Calculated properties

Compound & Symmetry & Functional & per-atom electron population of the occupied O(2p) states & Occupied O 2p band centre relative to the VBM [eV] \\
\hline
NaGaSi3O8 & P-1 & r2SCAN & 5.1 & -2.50 \\